| formula | space group | case | functional | result |
|---|---|---|---|---|
| MnCo2Ge | Fm-3m | +2% biaxial strain in the (111) plane, other dimensions held | PBEsol | average nearest-neighbor distance 2.446 angstrom; minimum first-shell distance around Co 2.444 angstrom; maximum distance from Co to its first-shell neighbors 2.493 angstrom |
| V6Mo2Mn | C2/m, no. 12 | (010) facet, film 8.5 angstroms in thickness | r2SCAN | average nearest-neighbor distance 2.500 angstrom; slab thickness d between the centres of the outermost atoms 6.477 angstrom; shortest interatomic distance d_min 2.465 angstrom |
| MgZnSe2 | P-6m2, no. 187 | +3% strain along the [0001] axis, no transverse cell relaxation | PBEsol | average nearest-neighbor distance 2.513 angstrom; minimum first-shell distance around Mg 2.513 angstrom; maximum distance from Mg to its first-shell neighbors 2.908 angstrom |
| MgSnN2 | Cm | on the lattice of MgGeN2 | r2SCAN | average nearest-neighbor distance 1.949 angstrom; average of the 4 shortest interatomic distances from the Sn site 1.993 angstrom |
| Mg2Cd3Se2Te3 | Imm2, no. 44 | (010) facet, film 4.5 angstroms in thickness | HSE06 | average nearest-neighbor distance 2.629 angstrom; slab thickness d between the centres of the outermost atoms 3.171 angstrom; shortest interatomic distance d_min 2.491 angstrom |
| ScRuZn5 | P4/mmm | +2.4% biaxial strain in the (001) plane, other dimensions held | r2SCAN | average nearest-neighbor distance 2.642 angstrom; minimum first-shell distance around Sc 2.866 angstrom |
| Pt7Cu | Fm-3m, no. 225 | +2% strain along the [111] axis, no transverse cell relaxation | r2SCAN | average nearest-neighbor distance 2.762 angstrom; minimum first-shell distance around Pt 2.762 angstrom; maximum distance from Pt to its first-shell neighbors 2.799 angstrom |
| Ti2WS2Se4 | P3m1 | on the lattice of Nb2WS2Se4 | r2SCAN+D3(BJ) | average nearest-neighbor distance 2.505 angstrom; average of the 6 shortest interatomic distances from the Ti site 2.532 angstrom |